{"formula": "Zn5S2SeTe2", "sg": "No. 160", "xc": "DFT-PBEsol", "atomic volume [Å^3/atom]": 23.2}
{"formula": "V2Pt3Se8", "sg": "No. 55", "xc": "DFT (r2SCAN)", "formation energy [eV/atom]": -0.61}
{"formula": "Pu2AsCl2", "sg": "No. 164", "xc": "r²SCAN+rVV10", "calculated band gap [eV]": 0.00}
{"formula": "CaRb2Cl4", "sg": "No. 139", "xc": "r²SCAN+rVV10", "bulk modulus B [GPa]": 22}
{"formula": "Sr7Mn4O12", "sg": "P21/c", "case": "(011) surface, ending in half a plane of O over O, from the bulk band edges", "xc": "r²SCAN+U", "surface ionization potential [eV]": 3.74}
{"formula": "Sr2Cu(OH)6", "sg": "P21/c", "xc": "r²SCAN+U", "formation energy [eV/atom]": -1.71}
{"formula": "SnZn2GeAs4", "sg": "No. 82", "xc": "r²SCAN + spin-orbit coupling", "remark": "The undoped crystal's own electrons and holes change the coefficient by 10 μV/K or more up to 10¹⁸ per cm³ at 600 K and up to 10¹⁹ at 900 K, and the second set's often at heavier doping and lower temperature too. Those values, of which some even have their sign reversed, hang on the gap, and on giving electrons and holes the same relaxation time. r2SCAN usually makes a gap too narrow. HSE06 gives these bands a gap of 0.82 eV", "intrinsic S_aa(300 K) [μV/K]": -506, "intrinsic S_aa(600 K) [μV/K]": -244, "intrinsic S_aa(900 K) [μV/K]": -170, "Seebeck coefficient S_c of the undoped material at room temperature [μV/K]": -494, "Seebeck coefficient S_c of the undoped material at 600 K [μV/K]": -235, "Seebeck coefficient S_c of the undoped material at 900 K [μV/K]": -152}
{"formula": "PdNi5Fe6", "sg": "No. 65", "xc": "DFT (r2SCAN)", "bulk modulus B [GPa]": 192}
{"formula": "PuBaF5", "sg": "No. 123", "xc": "DFT (r2SCAN)", "shortest Pu–F bond length [Å]": 2.39, "shortest Ba–F bond length [Å]": 2.82, "shortest F–F distance [Å]": 2.82}
{"formula": "Ge2N2O", "sg": "No. 36", "case": "+1% strain applied along the [010] axis", "xc": "MACE-MPA-0 (machine-learned potential)", "strain energy [meV/atom]": 0.479, "σ (uniaxial, tension positive) [GPa]": 1.071}
{"formula": "IrZrSi", "sg": "No. 62", "xc": "DFT (r2SCAN)", "bulk modulus B [GPa]": 216}
{"formula": "Tl2Ba(CO3)2", "sg": "R-3m", "xc": "hybrid DFT (HSE06)", "calculated band gap [eV]": 4.57}
{"formula": "calcium indate", "sg": "No. 227", "xc": "DFT (r2SCAN)", "maximum polar LO phonon wavenumber [cm-1]": 588}
{"formula": "Zr2Be2Ba4NaB6O18Cl3", "sg": "No. 102", "xc": "DFT (r2SCAN)", "lowest eigenvalue of the piezoelectric strain tensor d_3jk (field along polar axis 3) [pC/N]": -8.0, "maximum thickness-shear electromechanical coupling coefficient k² [%]": 15.8, "highest e31,f of a substrate-clamped film [C/m2]": 0.79, "maximum piezoelectric energy-harvesting FOM (e31,f)²/(ε_0ε_r) [GPa]": 6.2}
{"formula": "Co2Ba4S4I5", "sg": "No. 87", "xc": "r²SCAN+rVV10 shifted to the HSE06 gap", "real part of the refractive index at 589 nm with the electric field perpendicular to c": 2.32, "index of refraction for c-polarized light (589 nm)": 2.48}
{"formula": "ReMoS4", "case": "sheet, strained +3% along both in-plane axes", "xc": "DFT (LDA)", "density of states within about 0.2 eV of the Fermi energy [states/eV per atom]": 0.426}
{"formula": "Bi2CuCs5", "sg": "No. 166", "xc": "r²SCAN+rVV10", "convex hull distance ΔE_hull [meV/atom]": 31, "cohesive energy (E_coh) [eV/atom]": 2.09, "density [g/cm3]": 5.29, "formation energy E_f calculated with spin–orbit coupling (SOC) [eV/atom]": -0.437}
{"formula": "Mg2PbGeN4", "sg": "Pmn21", "xc": "DFT-PBEsol", "remark": "doubtful", "ε_s": 12.1}
{"formula": "La6Ru2PtCl3", "sg": "C2/m", "xc": "r²SCAN+rVV10", "lanthanum 5d density of states at the Fermi energy per eV per lanthanum atom": 0.48, "lanthanum 4f density of states at the Fermi energy per eV per lanthanum atom": 0.040, "ruthenium 4d density of states at the Fermi energy per eV per ruthenium atom": 0.083, "platinum 5d density of states at the Fermi energy per eV per platinum atom": 0.032, "chlorine 3p density of states at the Fermi energy per eV per chlorine atom": 0.029}
{"formula": "PtRh2Mo", "sg": "No. 38", "xc": "DFT (r2SCAN)", "mean imaginary dielectric constant ε₂ due to interband transitions at wavelengths of 800 to 2500 nm": 58}
{"formula": "AlBiBa2Te5", "sg": "No. 36", "xc": "r²SCAN+rVV10", "size of the Al NMR quadrupolar coupling C_Q [MHz]": 4.17, "Al NQR frequency ν_NQR (highest line) [MHz]": 1.22}
{"formula": "Cu5Pd12Sr2", "sg": "No. 166", "xc": "DFT (r2SCAN)", "average Sr Bader charge [e]": 1.42, "average Pd Bader charge [e]": -0.32, "average Cu Bader charge [e]": 0.19}
{"formula": "Ga26InHf9", "sg": "No. 119", "xc": "r²SCAN+SOC", "density of states within about 0.4 eV of the Fermi energy [states/eV per atom]": 0.253}
{"formula": "AgRuZrSc", "sg": "No. 99", "case": "(110) surface, d_slab = 9.0 Å", "xc": "HSEsol+SOC", "workfunction [eV]": 4.00}
{"formula": "elpasolite InKRb2F6", "xc": "DFT (r2SCAN)", "density [g/cm3]": 3.84, "energy above the convex hull of competing phases [meV/atom]": 15, "cohesive energy (E_coh) [eV/atom]": 3.98}
{"formula": "Zr2GaSrN4", "sg": "No. 63", "xc": "DFT (r2SCAN)", "visible light transmittance of a 10 nm film [%]": 58, "width of the energy range where the principal components of Re ε differ in sign [eV]": 0.98, "mean imaginary dielectric constant ε₂ due to interband transitions at wavelengths of 800 to 2500 nm": 1.8}
{"formula": "FeMgBa2O6", "sg": "No. 225", "xc": "hybrid DFT (HSE06)", "calculated band gap [eV]": 0.00}
{"formula": "PtLaSbO6", "sg": "No. 149", "case": "holes", "xc": "HSE06 + spin-orbit coupling", "remark": "The holes are so heavy that they may hop rather than move in bands, which the calculation assumes", "Seebeck coefficient α for a doping density of 1e+18/cm³ at 900 K [μV/K]": 856, "Seebeck coefficient α for a doping density of 1e+19/cm³ at 900 K [μV/K]": 657, "Seebeck coefficient α for a doping density of 1e+20/cm³ at 900 K [μV/K]": 459, "Seebeck coefficient α for a doping density of 1e+21/cm³ at 900 K [μV/K]": 258}
{"formula": "YZnAl4", "sg": "Cmcm", "xc": "DFT (r2SCAN)", "absorptive part of the interband relative permittivity at 3 eV": 20, "absorptive part of the interband relative permittivity at 5 eV": 5.0}
{"formula": "MoPaNa2O6", "sg": "No. 12", "xc": "DFT (r2SCAN)", "average Na Bader charge [e]": 0.89, "average Pa Bader charge [e]": 2.94, "average Mo Bader charge [e]": 2.66, "average O Bader charge [e]": -1.23}
{"formula": "Ca2C2H", "sg": "No. 15", "xc": "DFT (r2SCAN)", "⟨V_Bader⟩(Ca) [Å^3]": 15.0, "⟨V_Bader⟩(C) [Å^3]": 19.1, "⟨V_Bader⟩(H) [Å^3]": 17.8}
{"formula": "In4ZnAg", "sg": "No. 123", "xc": "DFT (r2SCAN)", "Drude plasma frequency [eV]": 7.43, "√⟨v_F²⟩ [×10⁵ m/s]": 12.0, "λ × ρ_0 [×10⁻¹⁶ Ω m²]": 11.1, "minimum plasma frequency [eV]": 7.10, "maximum Drude plasma frequency [eV]": 7.59, "resistivity–mean free path product along the best axis [×10⁻¹⁶ Ω m²]": 10.7}